{"formula": "Hf2IrGa3", "sg": "R-3m", "xc": "r2SCAN", "cell volume (hexagonal axes, Z = 3) [Å³]": 294.6, "volume per atom [Å³]": 16.37}
{"formula": "ScNiC2 (scandium nickel carbide)", "sg": "Amm2", "xc": "PBEsol", "conventional cell volume (8 atoms) [Å³]": 82.72, "volume per atom [Å³]": 10.34}
{"formula": "GdPdAuIn intermetallic", "sg": "P4/nmm", "xc": "r2SCAN", "unit cell volume (Z = 2) [Å³]": 164.3}
{"formula": "Nb2WMo intermetallic", "sg": "Pmm2", "xc": "PBE", "unit cell volume [Å³]": 135.1, "number of formula units Z": 2}
{"formula": "MgCo2B2 (magnesium cobalt boride)", "sg": "I4/mmm", "xc": "r2SCAN", "conventional cell volume [Å³]": 96.27, "number of formula units Z": 2}
{"formula": "layered α-LiAlO2", "xc": "r2SCAN", "cell volume V (hexagonal axes, Z = 3) [Å³]": 95.88}
{"formula": "CeS (cerium sulfide)", "sg": "Fm-3m", "xc": "PBE+D3", "cell volume V [Å³]": 179.7, "number of formula units Z": 4}
{"formula": "Mo2Ag2Cu", "sg": "I4mm", "xc": "SevenNet-0 (machine-learned potential)", "unit-cell volume (10 atoms) [Å³]": 152.4, "volume per atom [Å³]": 15.24}
{"formula": "KBaFeWO5F", "sg": "Imm2", "xc": "r2SCAN+U", "cell volume [Å³]": 270.2, "number of formula units Z": 2, "volume per atom [Å³]": 13.51}
{"formula": "TiVW2", "sg": "P4/mmm", "xc": "HSE12", "volume of the unit cell [Å³]": 60.36, "number of formula units Z": 1}
{"formula": "Fe2Ni2AsP", "sg": "R-3m", "xc": "PBEsol", "cell volume V (hexagonal axes) [Å³]": 218.4, "number of atoms in the cell": 18}
{"formula": "NiZrWN4", "sg": "I4/mcm", "xc": "r2SCAN", "volume of the conventional unit cell (Z = 4) [Å³]": 313.9}